Computed values

Cu₂S₂Se₂SiZn [No. 42] | r2SCAN | largest linear electro-optic coefficient 1.70 pm/V | largest EO figure of merit n³r 35.9 pm/V | max. EO figure of merit n³r/εr (εr parallel to the field) 3.65 pm/V